crystal  space group  system  theory  result
Ru3Sr4O12  Pmn2_1  -  r²SCAN  states at the Fermi level 0.28 per eV per atom
Ti2Ni  Fd-3m  Ag substituting for Ti (6-fold site), 1 in 16  HSE  substitution energy 1.9 eV
melilite-type Be2Y2SiO7  -  -  r²SCAN  powder d 0.39 pm/V; largest d with pump and harmonic polarised alike 0.53 pm/V; Miller ratio 0.028 pm/V
LiNa14  P4_2/mnm  -  r²SCAN  density 0.99 g/cm³; energy above competing phases 17 meV/atom; cohesive energy 1.09 eV/atom; states at Fermi level 0.38 per eV per atom